First-principles data

Within r2SCAN+SOC, positive charge carriers (holes) in triclinic HgVO$_3$ (P-1, triclinic) is found to have a thermopower at 300 K for a doping level of 1e+18 cm⁻³ of 600 uV/K, a thermopower at 300 K for a doping level of 1e+19 cm⁻³ of 402 uV/K, a thermopower at 300 K for a doping level of 1e+20 cm⁻³ of 204 uV/K and a thermopower at 300 K for a doping level of 1e+21 cm⁻³ of 43 uV/K.